Computed values

Formula	Space group	Theory	Result
ordered MgTe0.25Se0.75	Pm-3m, #221	hybrid DFT (HSE06)	volume of the unit cell (8 atoms) 175.4 Å³; volume per atom 21.92 Å³
InSbS2	P2/m, #10	PET-MAD-S 1.6 (machine-learned potential)	cell volume V (8 atoms) 206.7 Å³
CsNa3Cl4	Pm-3m	DFT (LDA)	unit cell volume (8 atoms) 220.0 Å³
Ga6Rh5	Immm, #71	DFT (r2SCAN)	conventional cell volume 314.6 Å³; number of atoms in the cell 22
lead indium niobate	Fm-3m, #225	DFT (LDA)	unit cell volume (Z = 4) 528.5 Å³
PdNa2I6	I4/mmm, #139	PET-OMat-S (machine-learned potential)	conventional cell volume 677.6 Å³; number of atoms in the cell 18; volume per atom 37.65 Å³
Ga3Y5Ge	Cm, #8	r2SCAN+D3(BJ)-ATM	unit-cell volume 436.2 Å³; number of formula units Z 2
VNbLu2O8	I-4, #82	PET-OMAD-S (machine-learned potential)	unit cell volume 278.7 Å³; number of atoms in the cell 24